Computed values

Q: What does PBEsol give for indium-site tin (SnIn) (next to 4 Ga and 8 In) in In6GaBi [P4/mmm] (site fraction 1/24)?
A: The lattice parameter a is 4.645 angstrom, the c lattice constant is 9.505 angstrom, the average bond length at the dopant site (12 nearest neighbors) is 3.247 angstrom and the change in cell volume per atom is 0.545 %.

Q: What does r2SCAN + spin-orbit coupling give for holes in CuAsS2 [Pnma] (remark: The undoped crystal's own electrons and holes change the coefficient by 10 μV/K or more up to 10¹⁹ per cm³ at 600 K and up to 10²⁰ at 900 K, and the second set's often at heavier doping and lower temperature too. Those values, of which some even have their sign reversed, hang on the gap, and on giving electrons and holes the same relaxation time. r2SCAN usually makes a gap too narrow)?
A: The maximum power factor divided by relaxation time at 300 K is 6.9 ×10¹⁰ W/(m K² s), the maximum power factor divided by relaxation time at 600 K is 25 ×10¹⁰ W/(m K² s) and the maximum power factor divided by relaxation time at 900 K is 44 ×10¹⁰ W/(m K² s).

Task: estimate the r2SCAN+D3(BJ) result for K2ZnGeO4 [I-4].
Answer: minimum optical phonon frequency ω_min at the Γ point (imaginary modes negative) 111.2 cm⁻¹, mean high-frequency relative permittivity 2.962, orientationally averaged refractive index in the long-wavelength limit 1.721 and refractive index difference n_e − n_o -0.032

Task: estimate the r2SCAN result for SrAl2O4 (strontium aluminate) [Pnma].
Answer: distance to the convex hull 162 meV/atom, E_coh per atom 6.07 eV atom⁻¹ and mass density 4.80 g/cc